First-principles data

Crystal, Symmetry, System, Theory, Remark, Result, experimental value
La2GeS5, "P2_1/c, monoclinic", -, DFT (r2SCAN), -, hole eff. mass (19° from [10−1]) 0.58 m_e; hole effective mass along the b axis 1.4 m_e; hole eff. mass (17° from [101]) 4.8 m_e, -
Fe4NiPd15, "P4/mmm, tetragonal", -, DFT (r2SCAN), -, magnetization 0.80 T; P(EF) -57 %, -
Pt4Ni3Sn, "I4/mmm, tetragonal", FM spin arrangement, DFT (r2SCAN), -, net magnetic moment μ 0.4 μ_B/atom, -
LaRh2/Ga2AsP (001) metal-semiconductor junction, -, -, DFT (r2SCAN), -, γ_int -0.37 J/m^2, -
Hg2Nb2O7, "Fd-3m, cubic", -, DFT (r2SCAN), -, calculated Eg 1.0 eV, band gap = 1.8 eV (n-type electrode)
Fe4Zn5, "I4/mmm, tetragonal", -, DFT (r2SCAN), -, Bader volume averaged over Fe sites 12.3 Å^3; Bader volume averaged over Zn sites 13.2 Å^3, -
rhombohedral Y2C (0001)/chalcopyrite CuInTe2 (103) interface, -, -, r2SCAN+rVV10, -, smallest cross-interface atomic separation 2.95 Å; dipole potential step across the interface -0.64 eV, -
ZnMnScS4, "Imma, orthorhombic", -, DFT (r2SCAN), -, Fermi-level density of states 0.18 per eV per atom, -
covellite CuS, P63/mmc, -, DFT (PBEsol), -, unit cell dimension a 3.739 Å; c-axis lattice parameter 16.178 Å, a = 3.79 Å (covellite)
YSc5Zn4, P4/mmm, -, DFT (r2SCAN), "metallic, and in good metals electrons carry most of the heat", ratio of bulk modulus to shear modulus 1.59; longitudinal sound velocity 5.22 km s⁻¹; shear-wave speed cs 3.05 km s⁻¹; Debye velocity 3.39 km s⁻¹; θD 368 K; amorphous limit of the lattice thermal conductivity 0.84 W/(m·K), -
WPt6Ga, "P4/mmm, tetragonal", -, DFT (r2SCAN), -, formation energy per atom -0.3 eV per atom, -
hexagonal close-packed Al, -, -, MS2, -, mean density of states in a window of roughly ±0.4 eV centred on EF 0.403 states/eV per atom, -
Hf2AlGe4, P-4m2, -, DFT (r2SCAN), -, "germanium 4p occupation number per atom 2.8; germanium 4p band centre (filled states only, Fermi level at zero) -3.17 eV", -
Hf2Se3, Cc, -, DFT (r2SCAN), -, Fermi-level density of states 0.44 per eV per atom, -
La4NiIr3, "Pmm2, orthorhombic", -, DFT (r2SCAN), "metallic, and in good metals electrons carry most of the heat", ratio of bulk modulus to shear modulus 3.70; longitudinal sound velocity 3.24 km s⁻¹; shear-wave speed cs 1.44 km s⁻¹; Debye velocity 1.63 km s⁻¹; θD 168 K; amorphous limit of the lattice thermal conductivity 0.41 W/(m·K), -
Li3Sc2NpS6, C2/m, -, r2SCAN shifted to the HSE06 gap, -, "long-wavelength index of refraction 2.54; electronic dielectric constant 6.44; refractive index n (λ = 589 nm) 2.88; birefringence in the long-wavelength limit 0.350; refractive-index anisotropy at 589 nm 0.654; E_onset (direct absorption, α = 1/μm) 1.70 eV", -
LiMn2Pd3, "I4_1/amd, tetragonal", -, DFT (r2SCAN), -, net magnetic moment μ 0.0 μ_B/atom, -
CsCoRe2O8, "C2/m, monoclinic", -, r2SCAN+U, -, "unsigned on-site spin magnetic moment (Co, w/ SOC) 1.94 Bohr magnetons; total spin magnetic moment with spin-orbit coupling 2.00 μB per formula unit", -
BaIrInGe, P4/nmm, -, DFT (r2SCAN), -, cell volume per atom 27 Å³ per atom, -
C13H9NO6, "P-1, triclinic", -, r2SCAN+rVV10 shifted to the HSE06 gap, -, "calculated absorption onset energy minus bandgap 0.02 eV; E_onset (direct absorption, α = 10/μm) 3.01 eV; absorption coefficient at 589 nm from direct transitions 0.00 per μm; photovoltaic efficiency limit of a 0.5 μm film from direct optical transitions 4.5 %", -
InNpO4, "Cmmm, orthorhombic", -, r2SCAN+U, -, "unsigned on-site spin magnetic moment (Np, w/ SOC) 1.67 Bohr magnetons", -
Rh6IrPd, C2/m, -, DFT (r2SCAN), -, "CIE L* 92; redness (a*) 0.00; b* coordinate in CIELAB colour space 2; CIE 1976 a,b chroma 2", -
TiRhIn, P-62m, -, DFT (r2SCAN), -, cell volume per atom 17 Å³ per atom, -
Rb2B12H12, Fm-3, holes, r2SCAN+SOC, "The holes are so heavy that they may hop rather than move in bands, which the calculation assumes", 600 K Seebeck coefficient when doped to 1e+18 carriers per cubic centimeter 961 μV/K; 600 K Seebeck coefficient when doped to 1e+19 carriers per cubic centimeter 762 μV/K; 600 K Seebeck coefficient when doped to 1e+20 carriers per cubic centimeter 564 μV/K; 600 K Seebeck coefficient when doped to 1e+21 carriers per cubic centimeter 366 μV/K, -
La3Al4Si4, "Immm, orthorhombic", -, DFT (r2SCAN), -, "CIE L* 77; redness (a*) 3; b* coordinate in CIELAB colour space 3; CIE 1976 a,b chroma 4", -
Nb7C6, "R-3, rhombohedral", -, DFT (PBEsol), -, volumetric mass density 7.79 g/cc; formation energy ΔEcp relative to the most competing phases 6 meV per atom; density of states at the Fermi energy 0.41 per eV per atom, -
Sc2CoAl8, P4/mmm, "neutral C interstitial, 33-atom cell", r2SCAN+rVV10, -, mean density of states in a window of roughly ±0.4 eV centred on EF 0.287 states/eV per atom, -
Ti2Nb5B, "Cmcm, orthorhombic", -, DFT (PBEsol), -, net magnetic moment μ 0.0 μ_B/atom, -
γ-Ca2GeO4, -, "V(O), Wyckoff position 8d at (0.16, 0.54, 0.28), chemical potential limit that minimizes the defect formation energy", r2SCAN with HSE06 band edges, further charges may be stable, charge-state +2 formation energy (EF at the VB maximum) -4.14 eV; charge-state +1 formation energy (EF at the VB maximum) -1.46 eV; charge-state 0 formation energy (EF at the VB maximum) 0.99 eV, -
ScNiZn (021) surface, "Cmcm, orthorhombic", non-spin-polarized, DFT (r2SCAN), -, work function φ 3.2 eV, -
Ca2LaInN, "P4/mmm, tetragonal", -, r2SCAN+rVV10, -, average net Bader charge per Ca atom 1.33 e; average net Bader charge per La atom 1.39 e; average net Bader charge per In atom -2.09 e; average net Bader charge per N atom -1.96 e, -
Fe5Si3 (100) surface, "Im-3m, cubic", "terminated by FeSi3 over 4 Fe and, on the other side, terminated by 4 Fe over FeSi3", DFT (r2SCAN), -, mean specific surface energy 2.54 J/m^2; average isotropic surface stress (positive = tensile) 2.7 N/m, -